DFT results

Co2SiSnV2 (P-4m2, no. 115) | PW91 | conventional cell volume: 88.74 Å³ | number of atoms in the cell: 6
Ge2Hf3 (P4/mbm, no. 127) | DFT-PBEsol | conventional cell volume: 183.2 Å³ | number of atoms in the cell: 10
MnCuCo4Sn2 (P4/mmm) | HISS (remark: doubtful: it relaxed to a cell whose proportions differ from the given one's by over 8%) | conventional cell volume: 240.2 Å³ | number of formula units Z: 2
Al4As2InP3 (Imm2, no. 44) | DFT-r2SCAN | unit-cell volume: 448.3 Å³ | number of formula units Z: 2 | volume per atom: 22.42 Å³
Sc4SeSi3 (Cmcm, no. 63) | DFT-r2SCAN | cell volume (Z = 4): 596.2 Å³ | volume per atom: 18.63 Å³
B4NP3 (Pm-3m, no. 221) | GFN1-xTB (tight binding) | cell volume: 75.61 Å³ | number of atoms in the cell: 8 | volume per atom: 9.451 Å³
PtS8Sn3 (P2/m, no. 10) | HSE06+D3 | cell volume V: 250.2 Å³ | number of formula units Z: 1
PtSi4Ti3 (Pm, no. 6) | DFT-PBE | volume of the unit cell: 119.4 Å³ | number of formula units Z: 1